First-principles data

Crystal  Symmetry  Theory  Calculated Eg,dir − Eg,fund (OT hybrid functional) [eV]
CuTe2I  P21/c  an optimally tuned hybrid (PBE-based, with a spin-orbit correction)  0.05